DFT results

LaRuGe in P4/nmm by DFT (r2SCAN) -> PDOS(EF) of lanthanum 5d orbitals per eV per atom of La 1.18, PDOS(EF) of lanthanum 4f orbitals per eV per atom of La 0.088, PDOS(EF) of ruthenium 4d orbitals per eV per atom of Ru 0.61, PDOS(EF) of germanium 4s orbitals per eV per atom of Ge 0.010, PDOS(EF) of germanium 4p orbitals per eV per atom of Ge 0.34
Na2BeSiO4 in P21/c, interstitial Si by r²SCAN with HSE06 band edges -> (+2/0) defect level above the top of the valence band 4.25 eV, (+2/0) defect level below the bottom of the conduction band 2.28 eV, (0/-1) defect level above the top of the valence band 5.03 eV, (0/-1) defect level below the bottom of the conduction band 1.49 eV